DFT results

crystal	symmetry	case	functional	remark	result
BiBr2F	Immm	-	r2SCAN+rVV10	-	bulk modulus 23 GPa
aluminium nitride	-	hydrogen-titanium pair (H_i–Ti_Al)	HSE06	shallow levels aren't counted	highest stable charge 2 e; lowest stable charge -2 e
LaAuSn2	P21/m	-	r2SCAN	-	bulk modulus 61 GPa
Li2NaSbCl6	R3	-	r2SCAN	-	electron density of states mass 1.4 m_e; effective density of conduction states at 300 K 4.1e+19 per cm³; distance to the next conduction band 0.37 eV; hole mass 6.3 m_e; hole density of states mass 18 m_e; effective density of valence states at 300 K 1.9e+21 per cm³
dilithium tartrate	Cc	at a temperature of 300 K	r2SCAN+rVV10	-	frequency below which heat is carried in 100 nm grains (90%) 149 cm-1
(100) GaNaCs2F6 surface	Fm-3m	-	r2SCAN	-	surface energy 0.43 J/m2
GaMnB	Cmmm	-	r2SCAN	-	elastic constant (C11) 283 GPa; elastic constant (C12) 76.0 GPa; elastic constant (C13) 61.0 GPa; elastic constant (C22) 237 GPa; elastic constant (C23) 60.8 GPa; elastic constant (C33) 208 GPa
4Hb-tantalum disulphide	P63/mmc	-	r2SCAN+rVV10	-	mean Bader basin volume (Ta) 12.4 Å³; mean Bader basin volume (S) 22.8 Å³
AuBiO3	Cmcm	-	r2SCAN shifted to the HSE06 gap	-	calculated onset above band gap 1.48 eV; onset of direct absorption at 10 per μm 2.45 eV; direct absorption at 589 nm 0.11 per μm; efficiency of an ideal solar cell 0.5 μm thick by direct absorption 4.8 %
Zn2MnP2O8	P-1	-	r2SCAN+U	-	hole mass (at 17° from [01−1]) 4.7 m_e; hole mass (at 22° from [101]) 6.2 m_e; hole mass (at 14° from [1−1−1]) 10 m_e
Ti2Pt2GeSi	R3m	-	optB88-vdW	-	hole mass (harmonic mean over directions) 0.734 m_e
Ti2SiO6	Pnma	-	r2SCAN+rVV10	-	volume 10.8 Å³/atom
PaPbNS2	P4/nmm	-	r2SCAN+rVV10	-	distance to the next valence band 0.00 eV
Mg4KSb3	P4/mmm	-	PBEsol	doubtful	static dielectric constant 18.7
Mn7Li9O16	P-1	-	r2SCAN+U	the magnetic order is undecided	net magnetic moment 0.12 μB/atom
MgPdCuGa	F-43m	-	SG4	-	elastic constant C44 70.95 GPa; Poisson's ratio (Hill average) 0.364